{"formula": "MoCrSi4 (molybdenum chromium silicide)", "sg": "No. 12", "xc": "r2SCAN", "per-atom electron population of the occupied Mo(4d) states": 5.7, "occupied Mo 4d band centre relative to EF [eV]": -3.13, "per-atom electron population of the occupied Cr(3d) states": 5.6, "occupied Cr 3d band centre relative to EF [eV]": -2.23, "per-atom electron population of the occupied Si(3p) states": 2.7, "occupied Si 3p band centre relative to EF [eV]": -4.99}
{"formula": "La-In-Sn compound La4In3Sn", "sg": "No. 25", "xc": "r2SCAN", "net spin moment [μ_B/atom]": 0.20}
{"formula": "KCrV2O7 (potassium chromium vanadium oxide)", "sg": "No. 13", "xc": "r²SCAN+U", "net spin moment [μ_B/atom]": 0.27}
{"formula": "Nb4C2AsP", "sg": "No. 187", "xc": "r2SCAN", "ρ × λ (worst axis) [×10⁻¹⁶ Ω m²]": 13.1}